With r²SCAN, we obtain for tau-MnAl (space group P4/mmm) a mean Bader charge (Mn) of -0.50 e and a mean Bader charge (Al) of 0.50 e.
Calculations on Cs₂AgMnCl₅ (space group Cmc2₁) with r2SCAN+U+rVV10 yield a mean Bader charge (Cs) of 0.86 e, a mean Bader charge (Ag) of 0.57 e, a mean Bader charge (Mn) of 1.43 e and a mean Bader charge (Cl) of -0.74 e.
Calculations on Ca₄RuAg (space group C2/c) with r²SCAN yield a mean Bader charge (Ca) of 1.15 e, a mean Bader charge (Ru) of -2.55 e and a mean Bader charge (Ag) of -2.06 e.
With r²SCAN, we obtain for ordered La₂Sn₀.₅Si₀.₅ (space group P2₁/m) a mean Bader charge (La) of 0.94 e, a mean Bader charge (Sn) of -1.86 e and a mean Bader charge (Si) of -1.92 e.
Calculations on Ba2Sr3Ca3 (space group Pmmm) with r²SCAN yield a mean Bader charge (Ba) of 0.59 e, a mean Bader charge (Sr) of 0.46 e and a mean Bader charge (Ca) of -0.85 e.
With r²SCAN, we obtain for BaAg₂Ga₅ (space group Immm) a mean Bader charge (Ba) of 1.26 e, a mean Bader charge (Ag) of -0.51 e and a mean Bader charge (Ga) of -0.05 e.
Calculations on Rb₂GeSb₂ (space group Ibam) with r2SCAN+rVV10 yield a mean Bader charge (Rb) of 0.76 e, a mean Bader charge (Ge) of -0.07 e and a mean Bader charge (Sb) of -0.72 e.
With r2SCAN+U, we obtain for CuZnW₂O₈ (space group P1) a mean Bader charge (Cu) of 1.35 e, a mean Bader charge (Zn) of 1.45 e, a mean Bader charge (W) of 3.17 e and a mean Bader charge (O) of -1.14 e.
Calculations on Ni3Si2 (space group Pnma) with r²SCAN yield a mean Bader charge (Ni) of -0.34 e and a mean Bader charge (Si) of 0.51 e.
Calculations on BaHCl₃ (space group P2₁/c) with r2SCAN+rVV10 yield a mean Bader charge (Ba) of 1.62 e, a mean Bader charge (H) of 0.41 e and a mean Bader charge (Cl) of -0.68 e.
With r²SCAN, we obtain for Ca₄MgF₁₀ (space group I4/m) a mean Bader charge (Ca) of 1.69 e, a mean Bader charge (Mg) of 1.82 e and a mean Bader charge (F) of -0.86 e.
Calculations on HgAlIO₆ (space group P-31c) with r²SCAN yield a mean Bader charge (Hg) of 1.28 e, a mean Bader charge (Al) of 2.59 e, a mean Bader charge (I) of 3.63 e and a mean Bader charge (O) of -1.25 e.